PBEsol gives CaPbTeS [P4/mmm] a cell volume V (Z = 1) of 114.6 Å³.

r2SCAN+rVV10 predicts that sodium metaniobate (phase Q) has a cell volume V of 234.2 Å³, a number of formula units Z of 4 and a volume per atom of 11.71 Å³.